DFT results

rhombohedral Mg3Si9B36C (R3m), 300 K by r²SCAN => cubic forces at classical thermal displacements percent of harmonic 13
orthorhombic BaCaZnSb2 (Cmc21), 600 K by r2SCAN+rVV10 => cubic forces at classical thermal displacements percent of harmonic 28, four phonon percent of heat carrying phonons scattering 16, tunnelling percent of conductivity 15